compound & symmetry & case & method & remark & surface energy per unit area [J/m2] \\
\hline
InCu3Ag2 & Cm & (010) surface, slab thickness = 9.1 Å & SevenNet-l3i5 (machine-learned potential) & - & 0.97 \\
ordered Ba0.5Sr0.5Au2 & Immm & (100) surface, slab thickness = 4.7 Å & r2SCAN & - & 0.70 \\
InCa3P3 & Pnma & (100) surface, a half-occupied layer of P termination above Ca, Ca, P, Ca, InP, InP, Ca, P, Ca, Ca and 2 P & r2SCAN & - & 0.61 \\
SrBaAs & R-3m & (0001) surface & r2SCAN+rVV10 & - & 0.26 \\
MnFeB & C2/m & (100) surface & r2SCAN & - & 2.31 \\
V5Te4 & C2/m & (20-1) surface, Te termination above V & r2SCAN & - & 0.24 \\
ZnBa & P63/mmc & (10-10) surface, slab thickness = 12.0 Å & AM05 & doubtful: it includes the strain energy of another functional's geometry & 0.83 \\
V2Ti2Sr3NaN8 & P4mm & (001) surface & r2SCAN & - & 0.62 \\